Simulation summary

PBEsol+DMFT predicts that Al5Ti (space group Cmmm) has a Sommerfeld parameter γ of 10.650 mJ/(mol K²).
PBEsol+DMFT gives niobium disulfide (NbS2) (space group R-3m) a Sommerfeld parameter γ of 5.307 mJ/(mol K²). Experiment gives NbS2 (phase not stated) a Sommerfeld coefficient of 10.71 mJ/(mol K²).
PBEsol+DMFT gives a TiErSi(001) slab (space group P4/nmm) (7.5 Å slab) a Sommerfeld parameter γ of 10.488 mJ/(mol K²).
PBEsol+DMFT predicts that a VRb2Se5(001) slab (space group C2) (14.8 Å slab) (remark: not the ground state) has a Sommerfeld parameter γ of 14.360 mJ/(mol K²).
PBEsol+DMFT predicts that ZrNbRuN3 (space group P6322) has a Sommerfeld parameter γ of 8.790 mJ/(mol K²).
PBEsol+DMFT predicts that IrCo4 (space group I4/mmm) has a Sommerfeld parameter γ of 64.15 mJ/(mol K²).
PBEsol+DMFT gives pyrite palladium diselenide (PdSe2) a Sommerfeld parameter γ of 5.028 mJ/(mol K²).
PBEsol+DMFT predicts that the (110) surface of ScZrRuCo (space group F-43m) (4.5 Å film) has a Sommerfeld parameter γ of 6.864 mJ/(mol K²).
PBEsol+DMFT gives Bi8PdZnRh2 (space group I4/mmm) a Sommerfeld parameter γ of 12.31 mJ/(mol K²).
PBEsol+DMFT predicts that a NiPd2Te2(010) slab (space group Ibam) (11.3 Å slab) has a Sommerfeld parameter γ of 7.045 mJ/(mol K²).
PBEsol+DMFT predicts that VW4N5 (space group P-6m2) has a Sommerfeld parameter γ of 12.19 mJ/(mol K²).
PBEsol+DMFT predicts that PtCo2Ti3Ge3 (space group R32) has a Sommerfeld parameter γ of 31.185 mJ/(mol K²).